Computed values

tetragonal Al2CrO4 (I4_1/amd, #141) | r2SCAN+U | density 4.14 g/cm^3 | decomposition energy ΔEd (compound minus competing phases) 155 meV atom⁻¹
LiCo2O4 (C2/c) | r2SCAN+U+rVV10 | density 5.00 g/cm^3 | decomposition energy ΔEd (compound minus competing phases) 14 meV atom⁻¹
orthorhombic La4Ni3O9 (Immm, #71) | r2SCAN+U | density 7.01 g/cm^3 | decomposition energy ΔEd (compound minus competing phases) 100 meV atom⁻¹
triclinic CaO5SV (P-1, #2) | r2SCAN | density 3.45 g/cm^3 | cohesive energy Ec 5.27 eV atom⁻¹
Tl2HgF6 (R-3m) | r2SCAN | density 6.87 g/cm^3 | cohesive energy Ec 2.90 eV atom⁻¹
tetragonal Rb2Te2 (P4/mbm, #127) | r2SCAN+rVV10 | density 4.56 g/cm^3 | cohesive energy Ec 2.68 eV atom⁻¹
orthorhombic AsMnNi (Pnma, #62) | PBE | density 7.81 g/cm^3 | cohesive energy Ec 4.12 eV atom⁻¹ | DOS at the Fermi level 0.59 per eV per atom
monoclinic HfLuO6Ta (C2/c, #15) | r2SCAN | density 10.02 g/cm^3 | decomposition energy ΔEd (compound minus competing phases) 35 meV atom⁻¹ | cohesive energy Ec 7.55 eV atom⁻¹
hexagonal Cu2Te (cuprous telluride) (P6/mmm, #191) | r2SCAN | density 6.07 g/cm^3 | cohesive energy Ec 3.27 eV atom⁻¹ | DOS at the Fermi level 0.33 per eV per atom [experimental value: Cu2Te (hexagonal, P6/mmm): density 7.27 g/cm³; Cu2Te (phase not stated): cohesive energy 3.18 eV per atom (heats of formation)]
monoclinic BaCs2Nb4Se12 (Cm, #8) | r2SCAN+rVV10 | density 5.06 g/cm^3 | cohesive energy Ec 4.47 eV atom⁻¹ | DOS at the Fermi level 0.067 per eV per atom
Co2N (Pnnm) | r2SCAN+rVV10 | density 8.05 g/cm^3 | decomposition energy ΔEd (compound minus competing phases) 166 meV atom⁻¹ | cohesive energy Ec 4.78 eV atom⁻¹ | DOS at the Fermi level 0.32 per eV per atom [experimental value: density 7.66 g/cm³ (X-ray density)]
CuThNTe (P4/nmm) | r2SCAN | density 8.93 g/cm^3 | decomposition energy ΔEd (compound minus competing phases) 14 meV atom⁻¹ | cohesive energy Ec 5.53 eV atom⁻¹
orthorhombic FeGaIrO6 (Cmmm, #65) | r2SCAN+U | density 7.37 g/cm^3 | decomposition energy ΔEd (compound minus competing phases) 36 meV atom⁻¹ | DOS at the Fermi level 0.30 per eV per atom
tetragonal CsCuBr3 (cesium tribromocuprate(II)) (I4/mcm, #140) | r2SCAN+rVV10 | density 4.91 g/cm^3 | decomposition energy ΔEd (compound minus competing phases) -29 meV atom⁻¹ | cohesive energy Ec 2.99 eV atom⁻¹ | DOS at the Fermi level 0.16 per eV per atom
hexagonal AlCaSi (P-6m2, #187) | r2SCAN | density 2.36 g/cm^3 | decomposition energy ΔEd (compound minus competing phases) 5 meV atom⁻¹ | cohesive energy Ec 3.89 eV atom⁻¹ | DOS at the Fermi level 0.36 per eV per atom
TiIrCoAl (P4mm) | PBEsol | density 10.33 g/cm^3 | mean nearest-neighbour distance 2.542 Å | unit-cell parameter a 2.964 Å | lattice parameter c 5.966 Å | mean Ir-site bond distance (CN = 14) 2.773 Å